TiTa8 [I4/mmm] (face: (0 0 1)) was studied in a learned potential, on slabs that it relaxed and DFT didn't, where its area-weighted surface energy of the Wulff shape (MLIP-relaxed slabs, no DFT relaxation) equals 2.76 J/m2, its percentage area of the dominant form in the equilibrium habit, from slabs optimised with a machine-learned interatomic potential and not DFT equals 36 %, its Wulff shape flatness (MLIP-relaxed slabs, no DFT relaxation) equals 1, its equilibrium morphology elongation (slabs optimised with an ML potential, not with DFT) equals 1.02, its Wulff shape sphericity (MLIP-relaxed slabs, no DFT relaxation) equals 0.96 and its area fraction of {001} facets in the Wulff shape (MLIP-relaxed slabs, no DFT relaxation) equals 3.2 %. Within DFT (LDA), pyrite copper ditelluride is found to have an atomic volume of 22.4 Å³/atom. Cu3Au-type Ni₃Sn was studied in PBEsol+DMFT, where its largest paramagnetic-state d-shell local moment at long times equals 0.091 μ_B, its max. d-shell μ_inst equals 0.985 μ_B and its quasiparticle mass enhancement factor m*/m_b equals 1.608. KAlH₄P₄O₁₄ [P1̄] was studied in r²SCAN+rVV10, where its Pugh ratio (K/G) equals 1.52, its P-wave velocity V_P equals 5.54 km s⁻¹, its shear wave velocity equals 3.28 km s⁻¹, its Debye-averaged speed of sound equals 3.64 km s⁻¹, its Debye temp. equals 489 K and its κ_L,min equals 1.4 W/(m K). CaRhF₆ [R3̄] was studied in DFT-r2SCAN, where its average second-order on-site IFC of Ca atoms equals 125 N/m, its average second-order on-site IFC of Rh atoms equals 769 N/m and its average second-order on-site IFC of F atoms equals 125 N/m. BiCu₂F₈ [I222] was studied in r²SCAN+U, where its NN Cu–F separation equals 1.89 Å and its NN Bi–F separation equals 2.22 Å. BaIr₄Si₄ [I4/m] was studied in DFT-r2SCAN, where its occupation n_5p per Ba atom equals 6.0, its Ba 5p-band center vs. E_F (occupied states) equals -13.81 eV, its occupation n_5d per Ir atom equals 8.1, its Ir 5d-band center vs. E_F (occupied states) equals -3.66 eV, its occupation n_3p per Si atom equals 2.9 and its Si 3p-band center vs. E_F (occupied states) equals -4.74 eV. The Al 2p core level of CaAl₂O₄ (monocalcium aluminate) [P2₁/m] (reference: aluminium, in space group 225) was studied in DFT-r2SCAN, where its core-electron binding energy (CEBE) measured from the VB top equals 71.88 eV, its XPS chemical shift equals -0.82 eV, its initial-state core-level shift equals -3.23 eV and its relaxation contribution to the binding energy shift equals 2.41 eV. BaCl₂ (barium chloride) [P6₃/mmc] was studied in DD-RSH-CAM with spin-orbit coupling, where its calculated band gap equals 6.42 eV. Within DFT-PBEsol, NbNi₄ [R3̄m] is found to have a density of states N(E) averaged over approximately E_F ± 0.2 eV of 1.563 states/eV per atom, a spin polarization near E_F of -52.96 %, a G_Hill of 56.58 GPa, an aggregate Young's modulus Y (VRH) of 155.0 GPa, an elastic tensor component C11 of 275.3 GPa and an elastic tensor component C12 of 181.9 GPa. Within DFT (LDA), ScGe₂SbSeS₄ [Cm] is found to have a calculated minimum direct energy gap of 0.806 eV. N and O on each other's sites in C14H12InN5O8 [Aea2] (charge: 0) was studied in r²SCAN+rVV10, where its formation energy of a close antisite pair equals 2.05 eV. CsVCl₆ [F4̄3m] was studied in DFT-HSE06, where its formation energy equals -1.36 eV/atom. Zn₇S₄Se₃ [R3m] was studied in DFT-PBEsol, where its directionally averaged long-wavelength refractive index equals 2.568. NaLiHgO₂ [P4/nmm] was studied in DFT-r2SCAN, where its atomic volume equals 17.2 Å³/atom. Within DFT-r2SCAN, pyrochlore Dy₂Tc₂O₇ is found to have a ⟨V_Bader⟩(Dy) of 13.1 Å^3, a ⟨V_Bader⟩(Tc) of 10.9 Å^3 and a ⟨V_Bader⟩(O) of 12.1 Å^3. Within HSE06 with spin-orbit coupling where it matters, averaged at 300 K, over all directions, SrS3 [Pc] is found to have a ⟨m_h*⟩ (HSE06) of 1.00 m_0. Within DFT-PBEsol, Nb3Si5C8 [P3m1] (+2.4% uniaxial strain along [1-100]) is found to have a density of states N(E) averaged over approximately E_F ± 0.4 eV of 0.343 states/eV per atom, a strain energy per atom of 6.685 meV/atom and a uniaxial stress σ (positive in tension) of 7.963 GPa. Within r²SCAN+rVV10, delafossite LaCuO2 [R-3m] is found to have a formation energy of -2.50 eV/atom. Within r²SCAN+U, ZnCo2SbO6 [P1] is found to have a band-gap shift per unit pressure of -2.2 meV/GPa, a calculated hydrostatic deformation potential of the gap (dE_g/dlnV) of 0.36 eV, a calculated slope of the minimum direct gap vs. ln(V/V_0) of 0.18 eV, a d(log moment)/d(log volume) of 0.31 and a bulk modulus −V(∂P/∂V) of 166 GPa. Within DFT-r2SCAN, CoGa₂ [Fddd] is found to have a NN Co–Ga separation of 2.41 Å. Within r²SCAN+rVV10, MoTe₂ monolayer in contact with In(101) is found to have an unrelaxed work of adhesion of 0.433 J/m2, an interfacial separation d_int of 3.401 Å, a contact work function of 3.923 eV and a ΔE_vac on adding the sheet of 0.152 eV. Within DFT-r2SCAN, TiPt₈ [I4/mmm] is found to have a density ρ of 19.59 g/cm^3, a signed distance to the hull of all other phases (positive above) of -38 meV/atom, a cohesive energy of the solid of 6.06 eV/atom and an electronic DOS g(E_F) of 0.97 per eV per atom. ScZrZnAl [P4mm] was studied in DFT-r2SCAN, where its NN Sc–Zn separation equals 2.83 Å, its NN Zr–Zn separation equals 2.90 Å and its NN Sc–Al separation equals 2.93 Å. Within DFT-r2SCAN, TiNiPd [C2/m] is found to have a free-carrier plasma frequency of 3.64 eV, a r.m.s. Fermi speed of 3.66 ×10⁵ m/s, a resistivity–mean free path product (ρλ) of 15.2 ×10⁻¹⁶ Ω m², a smallest intraband plasma frequency of 3.27 eV, a largest principal value of ω_p of 4.13 eV and a ρλ product along the best axis of 12.0 ×10⁻¹⁶ Ω m². Within DFT-r2SCAN, Sc₂N [R3̄m] is found to have a magnetization M of 0.04 Bohr magnetons per atom. Within DFT-r2SCAN, Ag₂CdSnS₂Se₂ [C2] is found to have a lattice constant a of 13.50 Å, a cell parameter along the b axis of 5.853 Å and a c of 5.877 Å. ZrPdSi₃ [P2/m] was studied in DFT-r2SCAN, where its mean ε2 over 800–2500 nm (interband only, no Drude term) equals 39. Within DFT-PBEsol, HfFeZn₂Ag₂ [Imm2] (m/n superlattice, m = 1, n = 1) is found to have an incompressibility of 133 GPa. La₂Ir₃PtAs₄ [P4̄m2] was studied in DFT-r2SCAN, where its V_zz(La) equals 1.15 ×10²¹ V/m², its η of the EFG at La equals 0.82, its La NQCC (absolute value) equals 5.73 MHz and its position of the highest-frequency peak in the lanthanum NQR spectrum equals 1.14 MHz. Within DFT-r2SCAN, the Sr₃Au₄Sn₄(114) surface [Immm] (Au-terminated, with Au and Sn beneath) is found to have a work function Φ of 3.59 eV. Within r²SCAN+rVV10 shifted to the HSE06 gap, TlLaSe₂ [R3̄m] is found to have a calculated absorption onset relative to the band gap of 0.68 eV, an E_onset (direct absorption, α = 10/μm) of 3.40 eV, a linear absorption coefficient (direct transitions, 589 nm) of 0.00 per μm and an ideal solar conversion efficiency of a 0.5 micron thick PV cell without phonon-assisted absorption of 5.5 %.